DFT results

- tetragonal magnesium nickel arsenide (MgNi4As2) in P42/mnm: r2SCAN meta-GGA states at the Fermi level per eV per atom of its element (Ni 3d) 0.60, states at the Fermi level per eV per atom of its element (As 4s) 0.036, states at the Fermi level per eV per atom of its element (As 4p) 0.38
- monoclinic Ge(TeO3)2 in P21/c: r2SCAN meta-GGA hole mass (at 10° from the normal to the ab plane) 2.1 m_e, hole mass (along b) 2.8 m_e, hole mass (at 10° from a) 5.7 m_e